Simulation summary

| Crystal | Symmetry | Functional | Result |
|---|---|---|---|
| monoclinic Sc2W3Ge4 | P2_1/c, No. 14 | r2SCAN | cell volume 296.8 Å³; number of atoms in the cell 18 |
| Cu8GeS6 | Pna21 | r2SCANh | cell volume 979.8 Å³; number of formula units Z 4 |
| monoclinic Pb3SeOI2 | Cm, No. 8 | SevenNet-0 (machine-learned potential) | cell volume (Z = 2) 494.6 Å³ |
| rhombohedral Ti2V2Ru | R-3m, No. 166 | SCAN+rVV10 | cell volume (hexagonal axes) 213.1 Å³; number of atoms in the cell 15 |
| trigonal Mg3Ge2O5(OH)4 | P31m, No. 157 | r2SCAN | cell volume 189.9 Å³; number of atoms in the cell 18 |
| CsKMg2F6 | Fm-3m | r2SCAN+rVV10 | cell volume 541.2 Å³; number of formula units Z 4; volume per atom 13.53 Å³ |
| orthorhombic Ag2NiCl4 | Cmmm, No. 65 | HSE06 | cell volume (Z = 2) 330.5 Å³; volume per atom 23.61 Å³ |
| Sc6In3PN2 | C2/m | HSE12s | cell volume 446.3 Å³; number of atoms in the cell 24; volume per atom 18.59 Å³ |
| tetragonal Nb2Sn | I4/mmm, No. 139 | MACE-MPA-0 (machine-learned potential) | cell volume (Z = 2) 116.5 Å³ |
| hexagonal NbAu2 | P6/mmm, No. 191 | PET-OMATPES (a learned potential that was trained on r2SCAN), at its own relaxed structure and not DFT's | cell volume (3 atoms) 51.96 Å³ |
| Ga4NAs2Sb | I-4 | r2SCAN | cell volume 329.5 Å³; number of atoms in the cell 16 |
| tetragonal palladium | I4/mmm, No. 139 | AM05 | cell volume 29.34 Å³; number of atoms in the cell 2; volume per atom 14.67 Å³ |
| DyAl2PBr6 | P-1 | r2SCAN+rVV10 | cell volume 1227 Å³; number of atoms in the cell 40 |
| trigonal Pb2GeSe2Te | P3m1, No. 156 | r2SCAN | cell volume 176.1 Å³; number of atoms in the cell 6 |
| monoclinic Ge5SiN8 | Pm, No. 6 | PET-OMAD-S (machine-learned potential) | cell volume 168.5 Å³; number of formula units Z 1; volume per atom 12.04 Å³ |
| alpha-hafnium metal | - | optB86b-vdW | cell volume (2 atoms) 43.68 Å³ |
| orthorhombic barium orthothiosilicate | Ama2, No. 40 | PET-OMAD-S (machine-learned potential) | cell volume (Z = 4) 770.6 Å³ |
| cubic ZnHg3Te4 | P-43m, No. 215 | MACE-MPA-0 (machine-learned potential) | cell volume 281.3 Å³; number of formula units Z 1 |
| rhombohedral RbTlBa2Cl6 | R3, No. 146 | r2SCAN | cell volume (hexagonal axes, Z = 3) 1151 Å³ |
| orthorhombic YWB4 | Pbam, No. 55 | r2SCAN | cell volume (Z = 4) 254.4 Å³ |
| tetragonal Ba2TiSnO6 | P4/mmm, No. 123 | HSE06 | cell volume 132.9 Å³; number of atoms in the cell 10; volume per atom 13.29 Å³ |
| TaMoWReSe8 | Pmm2 | vdW-DF | cell volume 280.8 Å³; number of formula units Z 1 |
| monoclinic Ga3Se2S | Cm, No. 8 | PBE+D3(BJ) | cell volume (24 atoms) 563.8 Å³ |
| La3ScBiSb3 | Amm2 | PET-OMat-S (machine-learned potential) | cell volume 530.9 Å³; number of atoms in the cell 16 |
| tetragonal yttrium orthotantalate | P-4m2, No. 115 | r2SCAN+SOC | cell volume 68.32 Å³; number of formula units Z 1; volume per atom 11.39 Å³ |
| ZrCo6Si6 | P6/mmm | r2SCAN | cell volume 153.1 Å³; number of atoms in the cell 13 |
| orthorhombic NaLiO | Cmmm, No. 65 | BEEF-vdW | cell volume (12 atoms) 156.6 Å³ |
| Re3Ge | Pm-3n | PBEsol | cell volume 116.4 Å³; number of formula units Z 2 |
| cubic Cs2CuYCl6 | Fm-3m, No. 225 | r2SCAN | cell volume (40 atoms) 1128 Å³ |
| hexagonal caesium auride | P-6m2, No. 187 | r2SCAN | cell volume (Z = 1) 94.88 Å³; volume per atom 47.44 Å³ |
| tetragonal Cu3Sn2Sb | P4/mmm, No. 123 | AM05 | cell volume 108.8 Å³; number of formula units Z 1 |
| CaWO4 | I41/a | r2SCAN-L | cell volume (Z = 4) 312.6 Å³; volume per atom 13.03 Å³ |